First-principles data

Crystal & Method & Remark & Result \\
\hline
TiAl (101) coating on CaF2 (111) (fluorite type) & r2SCAN+rVV10 & this method failed a lab check: a work of adhesion's change between two substrates & ideal work of separation 0.530 J/m2; work of adhesion (lesser of the work of separation and twice the metal surface energy) 0.529 J/m2; wetting angle 138 degrees \\
hexagonal Re (0001)/rhombohedral InBO3 (10-11) interface & r2SCAN+rVV10 & this method failed a lab check: work of separation & ideal work of separation 1.46 J/m2 \\
Nb (110) coating on HfO2 (−111) (baddeleyite structure) & r2SCAN+rVV10 & this method failed a lab check: a work of adhesion's change between two substrates & ideal work of separation 1.92 J/m2; work of adhesion (lesser of the work of separation and twice the metal surface energy) 1.92 J/m2; wetting angle 103 degrees \\
cubic ZnS (110)/orthorhombic Gd3NbO7 (100) interface & r2SCAN+rVV10 & - & ideal work of separation 1.19 J/m2; shortest interatomic distance across the interface 1.89 Å; interface dipole (ID) 2.45 eV \\
Pa-3 PtAs2(110) on Fd-3m Mg2GeO4(110) & r2SCAN+rVV10 & - & ideal work of separation 1.46 J/m2; shortest interatomic distance across the interface 2.09 Å; interface dipole (ID) 0.19 eV \\
tetragonal Mg2NF (001)/tetragonal Sr2TiO4 (001) interface & r2SCAN+rVV10 & - & ideal work of separation 0.86 J/m2; shortest interatomic distance across the interface 1.98 Å; interface dipole (ID) 1.30 eV \\
cubic HfN (100)/cubic CdTe (110) interface & r2SCAN+rVV10 & this method failed a lab check: work of separation & ideal work of separation 1.12 J/m2 \\
Fm-3m Au(111) on P21/c La2SiO5(100) & r2SCAN+rVV10 & this method failed a lab check: work of separation & ideal work of separation 0.776 J/m2 \\
orthorhombic Ta3S2 (010)/tetragonal Mg2NF (101) interface & r2SCAN+rVV10 & this method failed a lab check: work of separation & ideal work of separation 0.40 J/m2 \\
cubic CdTe (110)/orthorhombic LaFeO3 (100) interface & r2SCAN+rVV10 & - & ideal work of separation 0.59 J/m2; shortest interatomic distance across the interface 2.22 Å; interface dipole (ID) 0.36 eV \\
Fm-3m Ni(110) on I4/mmm Pt2Si(101) & r2SCAN+rVV10 & - & ideal work of separation 3.80 J/m2; shortest interatomic distance across the interface 2.34 Å; V_CPD -0.74 eV \\
orthorhombic ZnSiN2 (010)/rhombohedral SbI3 (10-11) interface & r2SCAN+rVV10 & - & ideal work of separation 0.462 J/m2; shortest interatomic distance across the interface 2.17 Å; interface dipole (ID) 0.550 eV \\
Os(0001) on Nb2O5(111) (B-type pentoxide structure) & r2SCAN+rVV10 & this method failed a lab check: a work of adhesion's change between two substrates & ideal work of separation 1.58 J/m2; work of adhesion (lesser of the work of separation and twice the metal surface energy) 1.58 J/m2; wetting angle 124 degrees \\
tetragonal HgCdTe2 (100) [zincblende (110)]/tetragonal Ba2CaWO6 (112) interface & r2SCAN+rVV10 & - & ideal work of separation 0.702 J/m2; shortest interatomic distance across the interface 2.16 Å; interface dipole (ID) 0.843 eV \\
tetragonal Ni3P (101)/monoclinic Ti8Se3 (001) interface & r2SCAN+rVV10 & - & ideal work of separation 3.54 J/m2; shortest interatomic distance across the interface 2.26 Å; V_CPD 1.26 eV \\
Fd-3m PrMg2(110) on Pm-3m FeNi3(110) & r2SCAN+rVV10 & - & ideal work of separation 3.39 J/m2; shortest interatomic distance across the interface 2.47 Å; V_CPD -1.20 eV \\